Calculated properties

When monoclinic IrBr₃ (C2/m) is calculated with r²SCAN+rVV10, the vibrational free energy F_vib at T = 50 K is 27 meV per atom, the vibrational free energy F_vib at T = 100 K is 21 meV per atom, the vibrational free energy F_vib at T = 200 K is -1 meV per atom, the vibrational free energy F_vib at T = 298 K is -35 meV per atom, the vibrational free energy F_vib at T = 600 K is -181 meV per atom and the vibrational free energy F_vib at T = 1000 K is -435 meV per atom.